{"formula": "Cr2N", "sg": "Pbcn", "xc": "r2SCAN", "shear modulus G [GPa]": 127, "elastic modulus (E) [GPa]": 300, "Poisson's ratio": 0.18, "density ρ [g cm⁻³]": 6.26, "bulk modulus (K) [GPa]": 157, "universal elastic anisotropy index": 0.29, "measured": "Cr2N (P-31m): bulk modulus = 275 GPa; Cr2N (hexagonal, P-31m): Young's modulus = 313.8 GPa, density = 6.51 g/cm³ (theoretical)"}
{"formula": "TiRhPt4", "sg": "C2/m", "xc": "r2SCAN", "volume-normalized absorption cross section of a small nanosphere in water (400–700 nm) [μm²/μm³]": 8.7, "volume-normalized absorption cross section of a small nanosphere in water (700–1350 nm) [μm²/μm³]": 3.2}
{"formula": "NaCuPO4", "sg": "P21/c", "xc": "HSE06", "calculated energy gap [eV]": 3.74}
{"formula": "BiF6In", "sg": "R-3", "xc": "r2SCAN", "elastic modulus c15 [GPa]": -4.8}
{"formula": "IrCo3", "sg": "Imm2", "xc": "PBEsol", "density of states N(E) averaged over approximately E_F ± 0.2 eV [states/eV per atom]": 1.173, "Fermi velocity averaged over the Fermi surface [10⁵ m/s]": 2.619, "electron spin polarization in an energy window around E_F [%]": -9.50, "maximum local spin moment [Bohr magnetons]": 1.599, "magnetocrystalline anisotropy energy E_MCA (positive favors an easy axis) [meV per atom]": -0.664, "volumetric magnetocrystalline anisotropy K_mc (positive for easy axis, negative for easy plane) [MJ/m³]": -9.291}
{"formula": "CrNTi", "sg": "P4/nmm", "xc": "LDA", "remark": "doubtful: it includes the strain energy of another functional's geometry", "formation energy per atom [eV/atom]": -1.48}
{"formula": "Fe2TiAl", "sg": "P4/mmm", "xc": "r2SCAN", "μ_0M_s [T]": 0.59, "spin polarization ratio at the Fermi level [%]": 2, "measured": "Fe2TiAl (phase not stated): saturation moment per atom = 0.0275 μB (4.2 K)"}
{"formula": "K2SeSnTe", "sg": "P21/m", "case": "uniaxial [010] strain of +1.5%", "xc": "r2SCANh", "calculated energy gap [eV]": 1.42}
{"formula": "pyrite-type IrO2", "case": "under biaxial strain of +3% in the (001) plane", "xc": "r2SCAN", "density ρ [g cm⁻³]": 12.24, "nearest-neighbor distance averaged over all atoms [Å]": 2.011, "shortest center-to-vertex distance in the Ir coordination polyhedron [Å]": 2.011, "longest Ir bond length in the first coordination shell [Å]": 2.042, "out-of-plane strain normal to (001) [%]": -2.684, "measured": "unstrained IrO2 (P42/mnm): density = 11.7 g/cm³"}
{"formula": "amorphous B0.7La0.3O1.5 on 4H-SiC", "xc": "dielectric-dependent PBE0", "remark": "a learned potential made the glass", "calculated energy gap of the insulator [eV]": 7.595}
{"formula": "α-quartz SiO2", "sg": "P3221", "case": "Mg on Si's site next to interstitial H", "xc": "r2SCAN", "remark": "Mg_Si–H_i(-3) is lower with its parts further apart; the host may rearrange around Mg_Si–H_i(-3); Mg_Si–H_i(-3) may not be converged", "pair binding energy ((Mg_Si-H_i)^{3-} from Mg_Si^{2-} + H_i^{-}, positive means attraction) [eV]": -1.41}
{"formula": "O8Pd3Sn", "sg": "Pmn21", "xc": "r2SCAN", "density ρ [g cm⁻³]": 7.20, "decomposition energy ΔE_d (compound minus competing phases) [meV per atom]": 16, "cohesion energy [eV/atom]": 3.98}
{"formula": "NaSrSb", "sg": "F-43m", "xc": "HSE06", "density ρ [g cm⁻³]": 3.469, "nearest-neighbor distance averaged over all atoms [Å]": 3.306, "lattice constant a [Å]": 7.634, "average distance from Sr to its 4 nearest neighbors [Å]": 3.306}
{"formula": "MnC18N5H16O4", "sg": "P-1", "case": "uniaxial [001] strain of +4.5%", "xc": "rev-vdW-DF2", "calculated energy gap [eV]": 0.47}
{"formula": "Ag2In3RhY3", "sg": "P-62m", "xc": "r2SCAN", "bulk modulus K [GPa]": 86}
{"formula": "Cu2GaInO4", "sg": "P-3m1", "case": "N substitutional on O, 2d (1/3, 2/3, z) with z = 0.42, growth limit where the defect's ΔH_f is lowest", "xc": "r2SCAN with HSE06 band edges", "remark": "further charges may be stable", "formation energy with the Fermi level at midgap [eV]": 3.20}
{"formula": "AlCuMg2", "sg": "P4mm", "xc": "r2SCAN", "width of the hyperbolic region [eV]": 0.00, "average interband contribution to Im(ε) in the 800–2500 nm range": 51}
{"formula": "C13H11CuN3O2S", "sg": "P-1", "xc": "r2SCAN+rVV10 shifted to the HSE06 gap", "long-wavelength limit of the optical refractive index n_∞": 1.87, "high-frequency relative permittivity": 3.50, "index of refraction at 589 nm": 1.93, "birefringence in the long-wavelength limit": 0.318, "refractive-index anisotropy at 589 nm": 0.368, "Abbe number (ν_d)": 20}
{"formula": "Mg3Se4Zn", "sg": "R-3m", "xc": "LAK", "remark": "doubtful: it includes the strain energy of another functional's geometry", "formation energy per atom [eV/atom]": -1.10}
{"formula": "Li2PSe4Tl", "sg": "I-42m", "xc": "r2SCAN+rVV10", "m_h* (ab plane) [m₀]": 0.41, "hole eff. mass (c direction) [m₀]": 0.95}
{"formula": "Bi4GeS7", "sg": "P-3m1", "xc": "r2SCAN+rVV10 shifted to the HSE06 gap", "ordinary index n_o at 589 nm (E ⊥ c)": 5.05, "refractive index n in the crystallographic c direction at λ = 589 nm": 4.37}
{"formula": "vertical lanthanum oxybromide/bismuth telluroiodide heterostructure of monolayers", "xc": "HSE06 with r2SCAN's spin-orbit shift", "calculated energy gap of LaOBr [eV]": 5.54}
{"formula": "Sr3TeS2", "sg": "Immm", "case": "Li on Sr's site, site 2a at 0 0 0", "xc": "DD-RSH-CAM", "remark": "further charges may be stable", "(−/0) level relative to the valence band maximum [eV]": 0.37, "(−/0) level's depth below the conduction band minimum [eV]": 2.90}
{"formula": "HfN6Y4Zr", "sg": "C2/m", "xc": "PBEsol", "remark": "without LO-TO splitting", "ω_max(Γ) [cm^-1]": 569}
{"formula": "L21 InPd2Y (110) surface", "case": "terminated by InPd2Y over InPd2Y", "xc": "r2SCAN", "surface energy σ [J/m²]": 1.09}
{"formula": "Ta5Ti2W", "sg": "C2", "xc": "r2SCAN", "bulk modulus K [GPa]": 186}
{"formula": "B4Rh3Ru2Sr2", "sg": "Fmmm", "xc": "r2SCAN", "V_zz(Sr) [×10²¹ V/m²]": -10.1, "Sr-site field-gradient asymmetry parameter": 0.83, "magnitude of the Sr quadrupole coupling constant [MHz]": 74.1, "highest Sr NQR frequency [MHz]": 11.6, "V_zz(Ru) [×10²¹ V/m²]": 13.6, "Ru-site field-gradient asymmetry parameter": 0.35}
{"formula": "wurtzite CdSe", "sg": "P63mc", "case": "uniaxial [11-20] strain of -1.5%", "xc": "PBEsol", "lowest zone-center optical phonon frequency (negative if imaginary) [cm^-1]": 32.31}
{"formula": "As2In5P2Sb", "sg": "Cm", "xc": "PBEsol", "atomic volume [Å³/atom]": 28.2}
{"formula": "Nb5Ta2Ti", "sg": "I4/mmm", "xc": "HSE06", "calculated energy gap [eV]": 0.00}
{"formula": "SSeSi", "sg": "Cmmm", "case": "H in an interstitial position, growth conditions giving the lowest defect formation energy", "xc": "r2SCAN+rVV10 with HSE06 band edges", "formation energy in the +1 charge state with the Fermi level at the valence band maximum [eV]": 0.14, "formation energy in the -1 charge state with the Fermi level at the valence band maximum [eV]": 3.60}
{"formula": "CuS4SbTi", "sg": "P4122", "xc": "r2SCAN+rVV10", "calculated minimum vertical gap between the valence and conduction bands [eV]": 0.22}